Within PET-OMat-S (machine-learned potential), Ba2SnBi [P4/mmm] is found to have a volume of the unit cell (Z = 1) of 154.5 Å³.
Ga2PAs [Cm] was studied in DFT-LDA, where its volume of the unit cell (16 atoms) equals 334.6 Å³.
La2Pd6B [R-3m] was studied in DFT (PBEsol), where its volume of the unit cell (hexagonal axes) equals 456.4 Å³ and its number of formula units Z equals 3.
Within r2SCAN meta-GGA, La2OsCuSi4 [Amm2] is found to have a volume of the unit cell (Z = 2) of 302.8 Å³.
Within DFT-LDA, Al3GaGe4Se4 [C2/m] is found to have a volume of the unit cell of 1121 Å³ and a number of formula units Z of 4.
Within r2SCAN meta-GGA, Cu2MgSe2 [P21] is found to have a volume of the unit cell (10 atoms) of 212.3 Å³.
Ti2AgB2 [Cmmm] was studied in HSE06 hybrid DFT, where its volume of the unit cell (10 atoms) equals 118.2 Å³.
BaIn4Sn3 [P4/mmm] was studied in DFT-LDA, where its volume of the unit cell equals 235.4 Å³, its number of atoms in the cell equals 8 and its volume per atom equals 29.43 Å³.
Within r2SCAN meta-GGA, SnGe [P-3m1] is found to have a volume of the unit cell of 116.0 Å³ and a number of formula units Z of 2.
(NH4)3Pb3BiTe4F4 [P3m1] was studied in optB86b-vdW, where its volume of the unit cell equals 463.9 Å³, its number of formula units Z equals 1 and its volume per atom equals 17.18 Å³.
Within SCAN, niobium pentabromide [P-1] is found to have a volume of the unit cell of 389.5 Å³, a number of formula units Z of 2 and a volume per atom of 32.46 Å³.
Within r2SCAN meta-GGA, Y7Sc24MoO48 [R-3] is found to have a volume of the unit cell (hexagonal axes) of 3007 Å³ and a number of atoms in the cell of 240.
Within r2SCAN meta-GGA, SmCo2Si2 [I4/mmm] is found to have a volume of the unit cell (Z = 2) of 149.0 Å³.
Within revPBE, ordered Si1.5Ge0.5C [I-4m2] is found to have a volume of the unit cell (12 atoms) of 163.9 Å³.
Hf6AlGa2N3 [C2/m] was studied in DFT (PBEsol), where its volume of the unit cell (24 atoms) equals 365.8 Å³.
copper gallium diselenide [P3m1] was studied in PET-OMat-S (machine-learned potential), where its volume of the unit cell equals 91.66 Å³ and its number of formula units Z equals 1.